DFT results

| Crystal | Space group | Theory | Result |
|---|---|---|---|
| Sc2HfZn | P4/mmm | r2SCAN meta-GGA | hull distance 52 meV per atom; energy of cohesion 4.14 eV atom⁻¹; D(E<sub>F</sub>) 0.87 per eV per atom; γ<sub>bare</sub> 8.20 mJ/(mol K²); density 6.62 g/cm^3; formation enthalpy with spin-orbit coupling -0.173 eV atom⁻¹ |
| Sr-Pt-In compound Sr<sub>3</sub>PtIn | No. 12 | r2SCAN meta-GGA | hull distance 94 meV per atom; energy of cohesion 3.28 eV atom⁻¹; D(E<sub>F</sub>) 0.52 per eV per atom; γ<sub>bare</sub> 6.10 mJ/(mol K²); density 5.37 g/cm^3; formation enthalpy with spin-orbit coupling -0.560 eV atom⁻¹ |
| Zr-Pd-Zn compound Zr<sub>2</sub>PdZn<sub>3</sub> | No. 69 | r2SCAN meta-GGA | hull distance 44 meV per atom; energy of cohesion 3.76 eV atom⁻¹; D(E<sub>F</sub>) 0.51 per eV per atom; γ<sub>bare</sub> 7.26 mJ/(mol K²); density 8.05 g/cm^3 |
| W-Ru compound WRu<sub>3</sub> | No. 59 | r2SCAN meta-GGA | hull distance 16 meV per atom; energy of cohesion 6.75 eV atom⁻¹; D(E<sub>F</sub>) 0.99 per eV per atom; γ<sub>bare</sub> 9.32 mJ/(mol K²); density 14.38 g/cm^3; formation enthalpy with spin-orbit coupling -0.029 eV atom⁻¹ |
| La<sub>4</sub>RuTe<sub>3</sub> (lanthanum ruthenium telluride) | No. 13 | r2SCAN+rVV10 | hull distance 17 meV per atom; energy of cohesion 5.32 eV atom⁻¹; D(E<sub>F</sub>) 0.27 per eV per atom; γ<sub>bare</sub> 5.12 mJ/(mol K²); density 6.56 g/cm^3; formation enthalpy with spin-orbit coupling -1.428 eV atom⁻¹ |
| LaNiRhGa2 | P4/nmm | r2SCAN meta-GGA | hull distance 0.0 meV per atom; energy of cohesion 4.69 eV atom⁻¹; D(E<sub>F</sub>) 0.47 per eV per atom; γ<sub>bare</sub> 5.55 mJ/(mol K²); density 8.14 g/cm^3 |
| LiUTiS<sub>4</sub> (lithium uranium titanium sulfide) | No. 74 | r2SCAN meta-GGA | hull distance 35 meV per atom; energy of cohesion 5.05 eV atom⁻¹; D(E<sub>F</sub>) 0.47 per eV per atom; γ<sub>bare</sub> 7.77 mJ/(mol K²); density 4.56 g/cm^3; formation enthalpy with spin-orbit coupling -1.691 eV atom⁻¹ |
| Zr<sub>6</sub>AlN (zirconium aluminum nitride) | No. 148 | r2SCAN meta-GGA | hull distance 96 meV per atom; energy of cohesion 5.90 eV atom⁻¹; D(E<sub>F</sub>) 0.87 per eV per atom; γ<sub>bare</sub> 16.32 mJ/(mol K²); density 6.10 g/cm^3 |